Calculations on Y$_{3}$Zr$_{2}$Sb$_{3}$ [P4/mmm, No. 123] with r2SCAN yield a unit cell volume (Z = 1) of 214.4 Å³.
With PBE, we obtain for Au$_{3}$Cu$_{3}$Sn$_{2}$ [Pm, No. 6] a unit cell volume (Z = 1) of 139.7 Å³.
With EAM (force field), we obtain for TiCo$_{2}$Cu [P3m1, No. 156] a unit cell volume (Z = 1) of 52.19 Å³.
With PBEsol, we obtain for Cd$_{2}$SnS$_{3}$ [Immm, No. 71] a unit cell volume (Z = 2) of 251.6 Å³.